Crystal; Symmetry; Theory; Result
Cs2LiAuCl6; I4/mmm; r²SCAN+rVV10; "energy above the hull (EAH) 14 meV atom⁻¹; cohesion energy 3.09 eV/atom; crystal density 4.07 g/cm³; formation energy per atom including spin-orbit coupling -1.610 eV/atom"
RbLaSiSe4; P21; r²SCAN+rVV10; "energy above the hull (EAH) 0.0 meV atom⁻¹; cohesion energy 4.47 eV/atom; crystal density 4.52 g/cm³"